{"formula": "β-quartz GeO2", "sg": "P6222", "xc": "revPBE", "volume of the conventional unit cell (Z = 3) [Å³]": 156.2}
{"formula": "KBS2", "sg": "R-3c", "xc": "r2SCAN", "cell volume (hexagonal axes) [Å³]": 1791, "number of formula units Z": 18}
{"formula": "AgCrMo₂O₈", "sg": "P3̄m1, No. 164", "xc": "r2SCAN+U", "unit cell volume (12 atoms) [Å³]": 175.6, "volume per atom [Å³]": 14.63}
{"formula": "MnSbF₈", "sg": "C2, No. 5", "xc": "r2SCANh", "cell volume (Z = 2) [Å³]": 262.6}
{"formula": "YSF", "sg": "P4/nmm", "xc": "r2SCAN", "cell volume V [Å³]": 115.6, "number of atoms in the cell": 6, "volume per atom [Å³]": 19.27}
{"formula": "RbNbO3", "sg": "P4bm", "xc": "r2SCAN+rVV10", "volume of the conventional unit cell [Å³]": 270.0, "number of atoms in the cell": 20}
{"formula": "NaLi₂Sb", "sg": "Fm3̄m, No. 225", "xc": "LDA", "volume of the conventional unit cell [Å³]": 295.1, "number of formula units Z": 4}
{"formula": "CsCaInCl₆", "sg": "P312, No. 149", "xc": "r2SCAN+rVV10", "unit cell volume [Å³]": 308.4, "number of formula units Z": 1}
{"formula": "potassium iodide (KI)", "sg": "P6₃/mmc, No. 194", "xc": "r2SCAN+rVV10", "volume of the unit cell [Å³]": 215.4, "number of formula units Z": 2}
{"formula": "Ga₄PAs₂Sb", "sg": "Pmm2, No. 25", "xc": "MACE-MPA-0 (machine-learned potential)", "cell volume V [Å³]": 194.4, "number of formula units Z": 1}
{"formula": "Mg2SiO4", "sg": "I4/mmm", "xc": "PBEsol", "unit cell volume [Å³]": 128.3, "number of formula units Z": 2}
{"formula": "Cs3NbO4", "sg": "I-42m", "xc": "r2SCAN", "unit cell volume (16 atoms) [Å³]": 442.4, "volume per atom [Å³]": 27.65}
{"formula": "CaYAu2", "sg": "Fm-3m", "xc": "r2SCAN", "unit-cell volume (Z = 4) [Å³]": 367.5}
{"formula": "Ti₄CO₂N", "sg": "P4/mmm, No. 123", "xc": "PBEsol", "unit cell volume [Å³]": 152.2, "number of formula units Z": 2, "volume per atom [Å³]": 9.511}
{"formula": "CdN₂F₂", "sg": "C2/m, No. 12", "xc": "SevenNet-0+D3(BJ) (machine-learned potential)", "volume of the unit cell [Å³]": 165.8, "number of atoms in the cell": 10}
{"formula": "B2 TmAu", "xc": "rev-vdW-DF2", "unit-cell volume [Å³]": 43.66, "number of atoms in the cell": 2}
{"formula": "EuF3", "sg": "Pnma", "xc": "HSE06", "conventional cell volume [Å³]": 205.4, "number of atoms in the cell": 16, "volume per atom [Å³]": 12.84}
{"formula": "Y₂Pd₂B₂CN", "sg": "P4mm, No. 99", "xc": "r2SCAN", "volume of the unit cell (8 atoms) [Å³]": 106.2}
{"formula": "ZrSi₅N₈", "sg": "F4̄3m, No. 216", "xc": "GFN1-xTB (tight binding)", "volume of the unit cell [Å³]": 539.7, "number of atoms in the cell": 56}
{"formula": "magnesium carbodiimide (MgCN₂)", "sg": "R3̄m, No. 166", "xc": "MS1", "unit cell volume (hexagonal axes, Z = 3) [Å³]": 131.4}
{"formula": "selenium(I) chloride (Se₂Cl₂)", "sg": "P2₁/c, No. 14", "xc": "r2SCAN+rVV10", "cell volume V [Å³]": 459.8, "number of formula units Z": 4}
{"formula": "Sc₂Mn₅B₄", "sg": "Fmmm, No. 69", "xc": "r2SCAN", "volume of the unit cell [Å³]": 504.2, "number of atoms in the cell": 44, "volume per atom [Å³]": 11.46}
{"formula": "Sr2InO(OH)3", "sg": "R3m", "xc": "r2SCAN", "unit-cell volume (hexagonal axes) [Å³]": 459.6, "number of atoms in the cell": 30}
{"formula": "BaZr₃O₄N₂", "sg": "C2/m, No. 12", "xc": "r2SCAN", "cell volume V (20 atoms) [Å³]": 355.4}